{"formula": "TaNi2S3", "sg": "P21/m", "xc": "r2SCAN+rVV10", "bulk modulus B_0 [GPa]": 50}
{"formula": "Fe2PN3 (001) surface", "sg": "Cmc2_1", "xc": "r²SCAN", "remark": "may be polar", "surface formation energy [J/m^2]": 0.85}
{"formula": "SiSe2", "sg": "P21/c", "case": "As on Si's site, site 4e at 0.36 0.2 0.36, in the growth that favours it most", "xc": "r2SCAN+rVV10 with HSE06 band edges", "formation energy at the VBM for charge state +1 [eV]": -0.21, "formation energy at the VBM for charge state 0 [eV]": 0.90, "formation energy at the VBM for charge state -1 [eV]": 2.52}
{"formula": "Ag5Pd2F12", "sg": "P-1", "xc": "r2SCAN shifted to the HSE06 gap", "589 nm refractive index along an indicatrix axis inclined at 6° to a": 2.24, "principal refractive index at 589 nm (axis inclined 16° to c)": 3.10, "principal refractive index at 589 nm (38° from b)": 3.61}